Ta2Si on a Si(001) substrate, with interfacial Al; r²SCAN; specific interface energy γi 1.41 J/m^2
monoclinic Cs5Rb2Au5 (C2/m, No. 12); r²SCAN; density of states at the Fermi level with spin-orbit coupling 0.64 per eV per atom
orthorhombic BaMgSi (Pnma, No. 62), electrons; HSE06 + spin-orbit coupling; Seebeck coefficient at 300 K and a carrier concentration of 1e+18 cm⁻³ -470 μV K⁻¹; Seebeck coefficient at 300 K and a carrier concentration of 1e+19 cm⁻³ -272 μV K⁻¹; Seebeck coefficient at 300 K and a carrier concentration of 1e+20 cm⁻³ -96 μV K⁻¹; Seebeck coefficient at 300 K and a carrier concentration of 1e+21 cm⁻³ -34 μV K⁻¹
trigonal SrPdWO6 (P312, No. 149), 600 K; r²SCAN; a-axis lattice thermal conductivity of a single 100 nm grain 2.4 W/(m K); lattice contribution to the thermal conductivity along b within one grain of size 100 nm 2.4 W/(m K); lattice contribution to the thermal conductivity along c within one grain of size 100 nm 1.3 W/(m K)
CoNi (R-3m); r²SCAN; ρ_calc 9.23 g/cm3; E_compound − E_competing phases 40 meV atom⁻¹; cohesive energy (E_coh) 4.65 eV/atom; electronic density of states at the Fermi level N(EF) 1.00 per eV per atom
MgPd2Sb (P63/mmc); r²SCAN; unscreened Drude plasma frequency ħω_p 4.81 eV; minimum unscreened plasma energy over polarizations 4.29 eV; energy of the lowest plasmon mode 12.11 eV; solar energy absorption of an opaque layer 49 %; T_vis of a 10 nm film 28 %; hyperbolic bandwidth 0.00 eV
tetragonal Cu8In (I4/mmm, No. 139), (1 0 0) face, 7.8 Å thin film; r2SCAN+D3(BJ); surface energy σ 2.08 J/m^2
NaCl-type CaSe; r2SCAN+rVV10; electron band mass 0.40 m₀
hexagonal SnSTe (P6_3mc, No. 186); r2SCAN+D3(BJ); lowest zone-center optical phonon frequency (negative if imaginary) 24.86 cm⁻¹
C14H12N6S2 (P-1); r2SCAN+rVV10 shifted to the HSE06 gap; direct optical absorption onset E_onset at 1 μm⁻¹ 3.24 eV; theoretical excess of the optical onset over the energy gap 0.02 eV; direct optical absorption onset E_onset at 10 μm⁻¹ 3.24 eV; α_dir(589 nm) 0.00 per μm; theoretical maximum power conversion efficiency of a 0.5 μm thick solar cell from direct absorption 2.0 %
MnScO3 (P21/c); HSE; high-frequency dielectric constant ε∞ 5.01; refr. index 2.24; birefringence 0.190; optical reflectivity at photon energies below Eg 0.146; electronic polarizability 7.20 Å³ per formula unit
tetragonal Pb4SnTe5 (I4/mmm, No. 139), (1 0 0) face, 9.1 Å thin film; HSE; E_vac − E_VBM 4.80 eV
Zr4C2BiAs (P-6m2); r²SCAN; CIELAB lightness L* 78; a* -1; b* coordinate in CIELAB colour space 15; colour coordinate C* (CIELAB) 15
monoclinic CoInGa2O6 (C2/c, No. 15); r2SCAN+U; mh* (17° from c*) 2.5 m₀; hole mass along the b-axis 4.6 m₀; hole effective mass at 17° from the a axis 6.5 m₀
rhombohedral Rb2KPu3O12 (R-3m, No. 166); r2SCAN+U; magnetic moment per atom 0.06 μB per atom
hexagonal MnNi5 (P-62m, No. 189), biaxial ε∥ = -0.75%, (0001) plane; mBEEF; density of states within about 0.2 eV of the Fermi energy 0.737 states/eV per atom; degree of spin polarisation around EF -59.82 %; highest spin magnetic moment among all atomic sites 3.583 μB